DFT results

Task: estimate the MS-B86bl result for Pb substituting for Sb in PdSbF6 [Fm-3m] (1 in 4) (remark: doubtful: it includes the strain energy of another functional's geometry).
Answer: substitutional energy -0.53 eV

Q: What does DFT (r2SCAN) give for Ag6ZnF12 [R-3]?
A: The calculated total gap width in the non-metallic spin channel is 2.81 eV.

Task: estimate the r2SCAN shifted to the HSE06 gap result for BaAg2PdF6 [C2/m].
Answer: index of refraction at 56° to the a-axis for a wavelength of 589 nm 1.65, refractive index along the b axis at 589 nm 1.72 and refractive index (589 nm, 32° from c) 1.74

Task: estimate the r2SCAN+rVV10 result for Fr2Cu2Cl5 [Imma].
Answer: current spin polarization -5 %